First-principles data

| formula | space group | method | result |
|---|---|---|---|
| spinel Rh2MgO4 | - | GGA-PBE | density 6.09 g/cm3; energy above the convex hull of competing phases 23 meV/atom; E_coh per atom 4.89 eV atom⁻¹ |
| LiYZr2O6 | Pmn21 | r²SCAN | density 4.97 g/cm3; energy above the convex hull of competing phases 55 meV/atom; E_coh per atom 6.92 eV atom⁻¹ |
| CoCs2H5 | Fmm2 | r²SCAN | density 3.17 g/cm3; E_coh per atom 2.31 eV atom⁻¹ |
| CaLiC2N | Cm | r²SCAN | density 2.26 g/cm3; E_coh per atom 5.26 eV atom⁻¹ |